Calculated properties

r²SCAN shifted to the HSE06 gap predicts that Ac1 Cu2 H6 K1 (C2/c) has a zero-frequency electronic refractive index of 2.12, an optical dielectric constant of 4.48, an optical constant n at 589 nm of 2.27, a Δn(λ → ∞) of 0.060, a birefringence (λ = 589 nm) of 0.084 and an optical absorption edge at 1 μm⁻¹ (direct transitions only) of 2.79 eV.